Simulation summary

| formula | symmetry | functional | result |
|---|---|---|---|
| monoclinic LaTi4Se8 | #5 | DFT-r2SCAN | unit-cell volume 652.9 Å³; number of formula units Z 2 |
| orthorhombic Co3NiAl6 | #38 | PET-OMat-S (machine-learned potential) | cell volume V (Z = 2) 250.3 Å³ |
| ZnAt2 | I-42d | DFT-PBEsol | unit cell volume (Z = 4) 466.6 Å³; volume per atom 38.88 Å³ |
| CdZnSiTe4 | I-4 | DFT-r2SCAN | cell volume (Z = 2) 457.7 Å³ |